DFT results

Calculations on Sc7Ru2Te2 in #44 with GGA-PBEsol yield a unit cell volume (Z = 2) of 465.1 Å³.

Calculations on CrXeF6 in #14 with r2SCAN+U+rVV10 yield a unit-cell volume (Z = 4) of 521.3 Å³.

With r²SCAN, we obtain for rock-salt thulium phosphide a unit cell volume of 173.4 Å³ and a number of formula units Z of 4.

Calculations on Y2Pd6Si in #225 with r²SCAN yield a cell volume V of 634.0 Å³, a number of formula units Z of 4 and a volume per atom of 17.61 Å³.

With r2SCAN+SOC, we obtain for Tl3VSe4 in #217 a conventional cell volume (16 atoms) of 475.3 Å³.

Calculations on Li3Ca2Rh9As7 in #174 with r2SCAN+rVV10 yield a conventional cell volume of 330.8 Å³ and a number of atoms in the cell of 21.

With rev-vdW-DF2, we obtain for Mo2Pt2Se7Te in #156 a unit cell volume of 262.0 Å³ and a number of formula units Z of 1.

With SevenNet-0 (machine-learned potential), we obtain for UZnGa in P63/mmc a volume of the unit cell of 110.2 Å³ and a number of atoms in the cell of 6.

Calculations on Tl2CdSe2 in Pbam with PET-MAD-S 1.6 (machine-learned potential) yield a unit cell volume of 304.3 Å³, a number of atoms in the cell of 10 and a volume per atom of 30.43 Å³.

Calculations on Pb2BiTaO6 in #25 with r2SCAN+rVV10 yield a volume of the unit cell (Z = 1) of 164.7 Å³ and a volume per atom of 16.47 Å³.

With PET-OMat-S (machine-learned potential), we obtain for Fe3Co in Cmmm a cell volume of 91.70 Å³ and a number of atoms in the cell of 8.

Calculations on Fe6Co in #166 with r²SCAN yield a volume of the unit cell (hexagonal axes) of 242.8 Å³, a number of atoms in the cell of 21 and a volume per atom of 11.56 Å³.

With GGA-PBE, we obtain for TaNb3As4P4 in Cm a conventional cell volume of 416.7 Å³ and a number of formula units Z of 2.

Calculations on MoRu3 in Pmm2 with r²SCAN yield a volume of the conventional unit cell (4 atoms) of 55.96 Å³ and a volume per atom of 13.99 Å³.

Calculations on LuAu2 in #139 with r²SCAN yield a unit cell volume of 118.7 Å³, a number of formula units Z of 2 and a volume per atom of 19.79 Å³.

Calculations on PbSnSSe in #160 with LDA yield a conventional cell volume (hexagonal axes) of 300.2 Å³ and a number of atoms in the cell of 12.